First-principles data

Within r2SCAN with HSE06 band edges, C substituting for P in Au2BaP4 in Fddd, #70 is found to have an unpaired-spin count for q = +1 of 0.00, an unpaired-spin count for q = 0 of 1 and an unpaired-spin count for q = -1 of 0.00.

Within r2SCAN with HSE06 band edges, N substituting for O in tetragonal yttrium oxide fluoride is found to have an unpaired-spin count for q = +3 of 2, an unpaired-spin count for q = +2 of 1, an unpaired-spin count for q = +1 of 0.00, an unpaired-spin count for q = 0 of 1 and an unpaired-spin count for q = -1 of 0.00.

O substituting for P in α-iron tetraphosphide in P21/c, #14 (Wyckoff position 4e at (0.35, 0.11, 0.15)) was studied in r2SCAN with HSE06 band edges, where its unpaired-spin count for q = +1 equals 0.00 and its unpaired-spin count for q = 0 equals 1.

Within r2SCAN+rVV10 with HSE06 band edges, As substituting for Se in Rb3GePSe7 in P-1, #2 (on the 2i (0.04, 0.93, 0.69) site) is found to have an unpaired-spin count for q = +1 of 0.00, an unpaired-spin count for q = 0 of 1 and an unpaired-spin count for q = -1 of 0.00.